{"compound": "BiAg5Ba2Se3S3", "space_group": "Cm", "method": "BEEF-vdW", "cell volume (Z = 2) [Å³]": 734.1, "volume per atom [Å³]": 26.22}